First-principles data

SbS2F6 (P-1, No. 2)
functional: r2SCAN+rVV10
unit cell volume (36 atoms): 538.9 Å³

Fr2TlMo3F12 (R-3m, No. 166)
functional: r2SCAN+U
unit cell volume (hexagonal axes, Z = 3): 1047 Å³
volume per atom: 19.38 Å³

TaWCo4 (P-3m1, No. 164)
functional: PBEsol
unit cell volume: 142.9 Å³
number of formula units Z: 2

NbW2 (Fmmm, No. 69)
functional: r²SCAN
unit cell volume: 197.5 Å³
number of formula units Z: 4

ThNi8Si4B (I4/mcm)
functional: r²SCAN
unit cell volume (Z = 4): 662.5 Å³

Pb6InTe8 (R-3, No. 148)
functional: r2SCAN+rVV10
unit cell volume (hexagonal axes, 45 atoms): 1610 Å³

RuNi (R-3m, No. 166)
functional: PBEsol
unit cell volume (hexagonal axes): 72.20 Å³
number of formula units Z: 3

Ta3Nb2VN6 (Pm, No. 6)
functional: PET-OMat-S (machine-learned potential)
unit cell volume (Z = 1): 127.9 Å³

SrZnAsI (R-3m, No. 166)
functional: PET-OMat-S+D3(BJ) (machine-learned potential)
unit cell volume (hexagonal axes): 700.1 Å³
number of atoms in the cell: 24

TaMnPt6 (P4/mmm, No. 123)
functional: PBEsol
unit cell volume: 120.1 Å³
number of formula units Z: 1

CaTiO3 (R3c)
functional: r²SCAN
unit cell volume (hexagonal axes): 340.2 Å³
number of formula units Z: 6

cubic SrZrO3 (Pm-3m, No. 221)
functional: PET-OMAD-S (machine-learned potential)
unit cell volume: 70.34 Å³
number of formula units Z: 1